Simulation summary

triclinic N2O11Zr7 [P1, #1] by DFT (r2SCAN) => powder d 2.25 pm/V, largest d with pump and harmonic polarised alike 4.54 pm/V, Miller ratio 0.024 pm/V
BaAg2SiSe4 [I222] by DFT (r2SCAN) => powder d 7.33 pm/V, largest d with pump and harmonic polarised alike 10.0 pm/V, Miller ratio 0.042 pm/V
monoclinic AgAlP2S6 [C2, #5] by DFT (r2SCAN) => powder d 12.7 pm/V, largest d with pump and harmonic polarised alike 19.0 pm/V, Miller ratio 0.097 pm/V
trigonal F6GaInMg [P312, #149] by DFT (r2SCAN) => powder d 0.04 pm/V, largest d with pump and harmonic polarised alike 0.05 pm/V, Miller ratio 0.012 pm/V
YAlSe3 [Pm] by DFT (r2SCAN) => powder d 4.42 pm/V, largest d with pump and harmonic polarised alike 7.58 pm/V, Miller ratio 0.048 pm/V
Ge3Te2Se [P3m1] by DFT (r2SCAN) => powder d 1832 pm/V, largest d with pump and harmonic polarised alike 2709 pm/V, Miller ratio 0.053 pm/V
wurtzite gallium monoarsenide by DFT (r2SCAN) => powder d 52.1 pm/V, largest d with pump and harmonic polarised alike 119 pm/V, Miller ratio 0.051 pm/V
monoclinic Ca2LaO6Ta [Pc, #7] by DFT (r2SCAN) => powder d 1.80 pm/V, largest d with pump and harmonic polarised alike 2.76 pm/V, Miller ratio 0.060 pm/V